Computed values

monoclinic Ni<sub>6</sub>ZnZr<sub>2</sub> (C2/m, #12) by r2SCAN meta-GGA → width of the photon-energy range with hyperbolic dispersion 0.00 eV, absorptive part ε<sub>2</sub> of the interband dielectric function averaged from 800 to 2500 nm 57
Cu2AgAu2Ga2 (C2/m) by r2SCAN meta-GGA → elastic tensor component C<sub>44</sub> 39.3 GPa, elastic tensor component C<sub>55</sub> 36.1 GPa, elastic tensor component C<sub>66</sub> 37.0 GPa, elastic tensor component C<sub>15</sub> 5.6 GPa, elastic tensor component C<sub>25</sub> 8.7 GPa, elastic tensor component C<sub>35</sub> -12.6 GPa
monoclinic Ac<sub>3</sub>Ce<sub>2</sub>N<sub>6</sub>U (C2/m, #12) by r2SCAN meta-GGA → Ce 5d contribution to N(E<sub>F</sub>) in states per eV per Ce atom 0.19, Ce 4f contribution to N(E<sub>F</sub>) in states per eV per Ce atom 0.75, Ac 6d contribution to N(E<sub>F</sub>) in states per eV per Ac atom 0.30, Ac 5f contribution to N(E<sub>F</sub>) in states per eV per Ac atom 0.040, U 6d contribution to N(E<sub>F</sub>) in states per eV per U atom 0.047, U 5f contribution to N(E<sub>F</sub>) in states per eV per U atom 0.47
monoclinic ordered MoS<sub>1.25</sub>Te<sub>0.75</sub> (Pm, #6), neutral Te on the S site (TeS) (site 5 of 5), 24-atom cell, μ<sub>i</sub> = μ<sub>i</sub>(pure element) by DFT-LDA (remark: doubtful: it includes the strain energy of another functional's geometry) → defect formation energy 1.1 eV
LaNiPdAl5 (Imm2) by r2SCAN meta-GGA → CIELAB lightness L* 80, CIE 1976 a* coordinate -2, CIE b* 1, chroma (C*<sub>ab</sub>) 3
monoclinic Br<sub>3</sub>ITc (Cc, #9) by r²SCAN+rVV10 → magnitude of m<sub>s</sub>(Tc) with SOC 1.93 μB
PdAs2 on 6H-SiC(000-1) by r²SCAN with HSE06 band edges (remark: this method failed its lab check) → Φ<sub>Bn</sub> 1.02 eV, Φ<sub>Bp</sub> 1.89 eV
cubic AsCu<sub>3</sub>O<sub>4</sub> (P-43m, #215) by r²SCAN + spin-orbit coupling (remark: The undoped crystal's own electrons and holes change the coefficient by 10 μV/K or more up to 10²¹ per cm³ at 300 K, up to 10²¹ at 600 K and up to 10²¹ at 900 K, and the second set's often at heavier doping and lower temperature too. Those values, of which some even have their sign reversed, hang on the overlap, and on giving electrons and holes the same relaxation time. r2SCAN can close a real gap. HSE06 gives these bands a gap of 0.36 eV) → S (undoped, 300 K) 7 μV/K, S (undoped, 600 K) -8 μV/K, S (undoped, 900 K) -24 μV/K
(111)-oriented monoclinic ordered CuGa<sub>0.5</sub>Al<sub>0.5</sub>O<sub>2</sub> surface (C2/m, #12) by r2SCAN meta-GGA → γ<sub>surf</sub> 0.9 J/m²
cubic CaMgNi<sub>4</sub> (F-43m, #216) by PBEsol+DMFT at 600 K with a fixed double counting, paramagnetic → DMFT spectral gap in the paramagnetic state 0.0 eV, effective mass enhancement from dynamical mean-field theory 1.56, DMFT-calculated electronic heat capacity coefficient per f.u. 27.4 mJ/(mol K²), maximum instantaneous local moment along a single axis (DMFT) 0.96 μB, maximum persistent local magnetic moment along one axis in the paramagnetic state (DMFT) 0.13 μB
tetragonal AgGaS<sub>4</sub>Zn<sub>2</sub> (I-42m, #121) by perturbation theory (r²SCAN) → AMSET input high-frequency relative permittivity 5.8
hexagonal B<sub>2</sub>BaPt<sub>3</sub> (P6/mmm, #191) by HSE06 hybrid DFT → DOS near E<sub>F</sub> (about ±0.2 eV) 0.304 states/eV per atom